Crystal & Space group & Theory & VBM offset between the two spin channels [eV] & Fully spin-polarised energy range at the bottom of the conduction band [eV] \\
\hline
Rb2Pa(PO4)2 & P-3 & DFT (r2SCAN) & 3.58 & 0.23 \\
Tl3Bi2TiTe6 & C2/m & r²SCAN+rVV10 & 0.23 & 0.43 \\